Simulation summary

Calculations on Na2TlCl3 (Pmc21) with r²SCAN+rVV10 shifted to the HSE06 gap yield a photon energy hν at the 1 per micron onset of direct absorption of 4.56 eV, a calculated energy difference ΔE (absorption onset minus band gap) of 0.46 eV, a photon energy hν at the 10 per micron onset of direct absorption of 4.89 eV, a linear absorption coefficient (direct transitions, 589 nm) of 0.00 per μm and a maximum theoretical PV efficiency for a 0.5-micrometer-thick absorber (direct absorption only) of 0.0 %. With PBE0, we obtain for zircon-type TaBO4 (remark: without LO-TO splitting) an ω_max(Γ) of 1015 1/cm. With r²SCAN+rVV10, we obtain for AuAlSe2 (Ibam) an exfoliation energy of 20.8 meV Å⁻², an E_exf per atom of 106 meV per atom and a single-layer ionization energy (IE) of 5.23 eV. Calculations on BeGeSb2 (I-42d) with r²SCAN + spin-orbit coupling (remark: The undoped crystal's own electrons and holes change the coefficient by 10 μV/K or more up to 10¹⁹ per cm³ at 300 K, up to 10¹⁹ at 600 K and up to 10²⁰ at 900 K, and the second set's often at heavier doping and lower temperature too. Those values hang on the gap, and on giving electrons and holes the same relaxation time. r2SCAN usually makes a gap too narrow. HSE06 gives these bands a gap of 0.36 eV) yield an intrinsic S_aa(300 K) of -4 μV K⁻¹, an intrinsic S_aa(600 K) of 1 μV K⁻¹, an intrinsic S_aa(900 K) of 1 μV K⁻¹, a S_c (undoped, 300 K) of 95 μV K⁻¹, a S_c (undoped, 600 K) of 92 μV K⁻¹ and a S_c (undoped, 900 K) of 86 μV K⁻¹. With r2SCAN, we obtain for Sr3La2PuN6 (C2/m) a hole effective mass along a direction 14° from [10−1] of 0.74 m₀, a hole effective mass along a direction 14° from [101] of 1.5 m₀ and an effective mass of holes in the b direction of 1.8 m₀. Calculations on YIr3Si2 (Imma) with r2SCAN yield a nearest-neighbour bond length d(Ir–Si) of 2.41 Å and a nearest-neighbour bond length d(Y–Ir) of 3.10 Å. With r²SCAN+U, we obtain for Li5CrF8 (Cmmm) a chromium 3d occupation number per atom of 3.9, an occupied Cr 3d band center relative to the valence band maximum of -2.09 eV, a fluorine 2p occupation number per atom of 5.7 and an occupied F 2p band center relative to the valence band maximum of -3.52 eV. With HSE12, we obtain for HfTi2Cr2N5 (R3m) ((0001) plane strained biaxially by +0.8%) a magnetic moment of 0.54 μ_B/atom. With r²SCAN+rVV10, we obtain for BaSr2CaTe4 (P2/m) a B/G of 1.63, a longitudinal sound velocity of 3.72 km s⁻¹, a transverse acoustic velocity of 2.16 km s⁻¹, an average elastic wave velocity v_m of 2.40 km s⁻¹, a Debye temperature T_D of 213 K and a glass limit of κ_lat of 0.40 W/m·K. Calculations on SrIrGe2 (R-3m) with LDA yield a lowest optical-branch frequency at the BZ center (negative for an imaginary mode) of 76.38 1/cm. Calculations on Ti3Pd5 (P4/mmm) (at 20 gigapascals) with rev-vdW-DF2 yield a cell volume per atom of 14.0 Å³/atom. With r²SCAN + spin-orbit coupling, we obtain for hole transport in rhombohedral perovskite CsGeBr3 a thermopower at 900 K for a doping level of 1e+18 cm⁻³ of 398 μV K⁻¹, a thermopower at 900 K for a doping level of 1e+19 cm⁻³ of 212 μV K⁻¹ and a thermopower at 900 K for a doping level of 1e+20 cm⁻³ of 86 μV K⁻¹. With r2SCAN, we obtain for Y2Cu3ZnGa4 (P-4m2) a gallium 4s occupation number per atom of 1.2, a centre of gravity of the occupied Ga 4s states with respect to the Fermi energy of -6.70 eV, a gallium 4p occupation number per atom of 2.7 and a centre of gravity of the occupied Ga 4p states with respect to the Fermi energy of -2.84 eV. With r²SCAN+rVV10, we obtain for R-3m CdCl2(0001) on Fm-3m CdO(100) a work of separation W_sep of 0.35 J m⁻², a shortest interatomic distance across the interface of 2.98 Å and an interface dipole potential step ΔV of -0.41 eV. Calculations on CF4 (I-43m) with the Bethe-Salpeter equation for an X-ray absorption spectrum (on r²SCAN's bands) yield a Bethe–Salpeter F 1s photoabsorption cross section at the lowest-energy peak of 3.70 Mb. Calculations on Rh2IrO6 (P42/mnm) with r2SCAN yield a shear modulus of 106 GPa, an elastic modulus (E) of 281 GPa, a Poisson coefficient of 0.33, a D_calc of 8.72 g/cm³, a K of 269 GPa and an A^U of 2.8.